1. Rh3As2 (P-4m2): r²SCAN unit cell volume 77.25 Å³, number of atoms in the cell 5
2. VInO4 (I4_1/amd): PET-MAD-S 1.6 (machine-learned potential) unit cell volume 293.5 Å³, number of atoms in the cell 24
3. GaY5N6 (P-6m2): LDA unit cell volume 186.0 Å³, number of atoms in the cell 12
4. CoAgRuTa (Pmmm): PBEsol unit cell volume (4 atoms) 56.32 Å³, volume per atom 14.08 Å³
5. ZrV3N4 (I4/mmm): PBEsol unit cell volume (16 atoms) 150.4 Å³, volume per atom 9.398 Å³
6. P4Te3 (R-3m): rev-vdW-DF2 unit cell volume (hexagonal axes, Z = 6) 951.0 Å³
7. Zn9Mg4Ba (I4/mcm): r²SCAN unit cell volume (Z = 4) 1027 Å³
8. Al4Ni7Y (Pm): r2SCAN+rVV10 unit cell volume 155.2 Å³, number of atoms in the cell 12, volume per atom 12.93 Å³